We ran DFT (r2SCAN) on a dilute Al solute in antiperovskite Sc3SnC (remark: it replaces Sn) and found that its heat of solution at saturation is -0.24 eV, its change of volume is -1.7 Å³ per solute atom and its strongest binding with a neighbouring vacancy is -0.20 eV. We ran DFT (r2SCAN) on a dilute Pd solute in hexagonal ZrMn6Ge6 (space group P6/mmm) (remark: it replaces Mn) and found that its heat of solution at saturation is 1.10 eV and its change of volume is 6.1 Å³ per solute atom. We ran DFT (r2SCAN) on a dilute B solute on Si's site in Zr5SiSb3 (space group P63/mcm) and found that its heat of solution at saturation is 0.26 eV and its change of volume is -7.6 Å³ per solute atom. We ran DFT (r2SCAN) on a dilute P solute in A15 Ti3Sb (remark: it replaces Sb) and found that its heat of solution at saturation is 1.63 eV and its change of volume is -11.3 Å³ per solute atom.